First-principles data

r²SCAN+U run on FeTiRuO6 in P-31c finished: hull distance = 46 meV atom⁻¹, crystal density = 5.34 g/cm3
r2SCAN run on cesium thulium lutetium oxide Cs₂TmLuO₄ in P-3m1, No. 164 (remark: 4f levels left out) finished: hull distance = 4 meV atom⁻¹, crystal density = 7.90 g/cm3
r²SCAN+rVV10 run on PtIr₂N₁₀H₃₀Cl₁₀ in C2/m, No. 12 finished: hull distance = 24 meV atom⁻¹, cohesive energy (E_coh) = 3.51 eV per atom, crystal density = 3.23 g/cm3, formation energy per atom including spin-orbit coupling = -0.630 eV per atom
r²SCAN+rVV10 run on Cs₂OHI in P2₁/m, No. 11 finished: hull distance = 22 meV atom⁻¹, cohesive energy (E_coh) = 3.22 eV per atom, crystal density = 4.08 g/cm3, formation energy per atom including spin-orbit coupling = -1.574 eV per atom
r2SCAN run on barium zinc rhodium oxide Ba₂ZnRhO₆ in Fm-3m, No. 225 finished: hull distance = 0.0 meV atom⁻¹, cohesive energy (E_coh) = 4.70 eV per atom, crystal density = 6.81 g/cm3
r2SCAN run on Na2LiInP2 in Ibam finished: hull distance = 28 meV atom⁻¹, cohesive energy (E_coh) = 2.74 eV per atom, crystal density = 3.00 g/cm3
r²SCAN+rVV10 run on rubidium potassium zirconium bromide RbKZrBr₆ in P-31c, No. 163 finished: hull distance = 67 meV atom⁻¹, cohesive energy (E_coh) = 3.62 eV per atom, crystal density = 3.37 g/cm3
r²SCAN+rVV10 run on C₂₂H₂₈Ag₂N₄O₁₀S₂ in P-1, No. 2 finished: hull distance = 196 meV atom⁻¹, cohesive energy (E_coh) = 4.69 eV per atom, crystal density = 2.00 g/cm3
r²SCAN+rVV10 run on cesium dysprosium uranium sulfide Cs₂Dy₂US₆ in C2/m, No. 12 (remark: 4f levels left out) finished: hull distance = 0.0 meV atom⁻¹, crystal density = 4.96 g/cm3, total magnetic moment μ_tot excluding 4f electrons = 0.00 μB per formula unit, formation energy per atom including spin-orbit coupling = -2.070 eV per atom
r²SCAN+rVV10 run on rubidium plutonium sulfide Rb₂PuS₃ in C2/m, No. 12 finished: hull distance = 0.0 meV atom⁻¹, cohesive energy (E_coh) = 4.13 eV per atom, crystal density = 4.81 g/cm3, formation energy per atom including spin-orbit coupling = -1.705 eV per atom
r²SCAN+rVV10 run on C₁₃H₁₂AgN₃S₂ in P-1, No. 2 finished: hull distance = 231 meV atom⁻¹, cohesive energy (E_coh) = 4.88 eV per atom, crystal density = 1.93 g/cm3
r²SCAN+rVV10 run on barium calcium zinc telluride BaCaZnTe₃ in Cmcm, No. 63 finished: hull distance = 18 meV atom⁻¹, cohesive energy (E_coh) = 3.78 eV per atom, crystal density = 5.27 g/cm3, formation energy per atom including spin-orbit coupling = -1.499 eV per atom
r²SCAN+U+rVV10 run on Rb3MnCl5 in I4/mcm finished: hull distance = 19 meV atom⁻¹, crystal density = 3.01 g/cm3
r²SCAN+U run on KVP2O7 in P21/c finished: hull distance = 0.0 meV atom⁻¹, crystal density = 3.00 g/cm3
r²SCAN+rVV10 run on SrSb₂S₄ in Cmcm, No. 63 finished: hull distance = 74 meV atom⁻¹, cohesive energy (E_coh) = 3.73 eV per atom, crystal density = 4.44 g/cm3, formation energy per atom including spin-orbit coupling = -0.883 eV per atom
r2SCAN run on barium scandium sulfide BaSc₂S₄ in Cmcm, No. 63 finished: hull distance = 37 meV atom⁻¹, cohesive energy (E_coh) = 5.41 eV per atom, crystal density = 3.69 g/cm3